DFT results

We ran r2SCAN+U on tetragonal CrF$_4$Pb [I4/mcm] and found that its sizes of spin moments (with spin-orbit coupling, Cr) is 3.06 μB and its net spin moment (with spin-orbit coupling) is 4.00 μB per formula unit.
We ran r2SCAN on Zr3Co2IrGa3 [P-62m] and found that its sizes of spin moments (with spin-orbit coupling, Co) is 1.05 μB.